DFT results

Crystal  Space group  Case  Theory  Minimum vertical separation between the two highest valence bands near the VBM (HSE06) [eV]
As2Cd2Mg  P-3m1, no. 164  carriers: holes  HSE06  0.07